DFT results

Zr3Ti in P63/mmc, hexagonal / r²SCAN / mean Zr Bader volume 23.1 Å³ / mean Ti Bader volume 18.4 Å³
YCuP2 in Fmm2, orthorhombic / r²SCAN / shortest P–P distance 2.25 Å / minimum copper–phosphorus bond distance d_min 2.39 Å / minimum yttrium–phosphorus bond distance d_min 2.85 Å
Fr2Cd2Te2S in C2/m / r2SCAN+rVV10 shifted to the HSE06 gap / calculated onset energy in excess of the band gap Eg 0.12 eV / direct-transition absorption onset at α = 10 × 10⁴ cm⁻¹ 2.96 eV / coefficient of direct absorption for 589 nm light 0.00 per μm / ideal solar cell efficiency for a 0.5 μm thick absorber with direct absorption only 13.8 %
Na4CdSi2Se6 in C2, monoclinic / r²SCAN / Vzz at the Cd nucleus 2.06 ×10²¹ V/m² / quadrupole asymmetry parameter for cadmium 0.56 / Vzz at the Si nucleus -3.32 ×10²¹ V/m² / quadrupole asymmetry parameter for silicon 0.13
Heusler Fe2TiGa, (100) surface plane / r²SCAN / surface energy σ 1.93 J/m2
CuCdBr4 in P21/c, monoclinic / HSE06 / calculated min. direct gap 2.13 eV
RbCuMnS2 in I-4m2, tetragonal / r²SCAN / mean Bader charge on rubidium atoms 0.82 e / mean Bader charge on copper atoms 0.41 e / mean Bader charge on manganese atoms 1.12 e / mean Bader charge on sulfur atoms -1.17 e
α-LiFePO4 / r2SCAN+U / max. atomic-sphere spin moment ms 3.46 μB / energy of the most stable non-altermagnetic spin configuration with respect to the most stable altermagnetic one -2.4 meV per magnetic atom; vs experimental value: ordered moment 3.8 μB (olivine, for Fe, neutron diffraction)
Ba2CuGaS4 in P21/m / r2SCAN shifted to the HSE06 gap / calculated onset energy in excess of the band gap Eg 0.43 eV / direct-transition absorption onset at α = 10 × 10⁴ cm⁻¹ 3.23 eV / coefficient of direct absorption for 589 nm light 0.00 per μm / ideal solar cell efficiency for a 0.5 μm thick absorber with direct absorption only 5.8 %
RbKZnSe in F-43m / SevenNet-0 (machine-learned potential) / E_form -0.53 eV per atom
K2CeMgTe4 in P2/m, monoclinic / r2SCAN+rVV10 / minimum magnesium–tellurium bond distance d_min 3.02 Å / minimum cerium–tellurium bond distance d_min 3.06 Å / minimum potassium–tellurium bond distance d_min 3.45 Å
MoSe4I in P-1, triclinic / r2SCAN+rVV10 / mean Bader charge on molybdenum atoms 1.20 e / mean Bader charge on selenium atoms -0.21 e / mean Bader charge on iodine atoms -0.35 e